Calculated properties

We ran revPBE on tantalum carbide [P6_3/mmc] and found that its unit cell volume is 53.36 Å³ and its number of atoms in the cell is 4.

When BaPdBi2O6 [R3] is calculated with r2SCAN, the unit cell volume (hexagonal axes, 30 atoms) is 495.6 Å³.

When BaGa2SiSe6 [P1] is calculated with r2SCAN+rVV10, the unit cell volume (Z = 1) is 261.8 Å³.

When HgZn3S3Te [R3m] is calculated with r2SCANh+SOC, the unit cell volume (hexagonal axes, 24 atoms) is 550.5 Å³.

We ran r2SCAN+U on NiGe2O5 [Pmn2_1] and found that its unit cell volume is 744.0 Å³ and its number of formula units Z is 10.

We ran r2SCAN on CuNi3As8O16 [C222] and found that its unit cell volume (56 atoms) is 775.6 Å³.

When Sn2Ge3Si3 [Cm] is calculated with PET-OMat-S (machine-learned potential), the unit cell volume is 403.3 Å³ and the number of atoms in the cell is 16.

We ran PBEsol on Zn2Cd3S3Te2 [C2] and found that its unit cell volume is 510.0 Å³ and its number of atoms in the cell is 20.